Formula; Space group; Functional; Result
Cu; Fm-3m; PBEsol; "cell volume V (4 atoms) 45.85 Å³; volume per atom 11.46 Å³"
Pb6S2SeTe3; C2/m; r2SCAN; "cell volume V 745.5 Å³; number of atoms in the cell 24"